According to r2SCAN+rVV10, tetragonal HfO2(100) grown on hexagonal NaO(10-10) has a work of separation of 2.06 J/m², a shortest distance across of 2.07 Å and an interface dipole of 1.84 eV.
At the HISS level, orthorhombic intermetallic TiAg (Pmma) (remark: doubtful) shows a lowest optical phonon at the zone centre (negative if imaginary) of -346.0 cm⁻¹.
According to DFT (r2SCAN), orthorhombic intermetallic Y3Sc5 (Pmm2) has a log moment slope with log volume of 0.52 and a hydrostatic bulk modulus of 48.3 GPa.
According to DFT (r2SCAN), orthorhombic Ca2AgNiN2 (calcium silver nickel nitride) (Pmmm) has a volume of 16 Å³/atom.
According to DFT (r2SCAN), orthorhombic NNaOSi (Pca21) has a field gradient Vzz (Na) of -0.74 ×10²¹ V/m², a field gradient's asymmetry (Na) of 0.90, a quadrupole coupling size (Na) of 1.87 MHz, a highest NQR line (Na) of 1.05 MHz, a field gradient Vzz (Si) of -2.46 ×10²¹ V/m² and a field gradient's asymmetry (Si) of 0.31.
At the DFT (r2SCAN) level, orthorhombic TlP5 (thallium phosphide) (Pmc21) shows a refractive indices for light polarised (along a) of 3.272, a refractive indices for light polarised (along b) of 2.986 and a refractive indices for light polarised (along c) of 3.288.
According to DFT (r2SCAN), orthorhombic intermetallic LaIrAl2 (Cmcm) has a plasma frequency of 3.72 eV, a rms Fermi velocity of 3.95 ×10⁵ m/s, a resistivity times mean free path of 15.6 ×10⁻¹⁶ Ω m², a lowest plasma frequency of 3.21 eV, a highest plasma frequency of 4.06 eV and a resistivity times mean free path along best axis of 13.9 ×10⁻¹⁶ Ω m².
At the r2SCAN shifted to the HSE06 gap level, orthorhombic CuMg3O4 (copper magnesium oxide) (Cmmm) shows a refractive index at long wavelengths of 1.82, an electronic permittivity of 3.31, a refractive index at 589 nm of 1.86, a birefringence at long wavelengths of 0.066, a birefringence at 589 nm of 0.072 and a Abbe number of 24.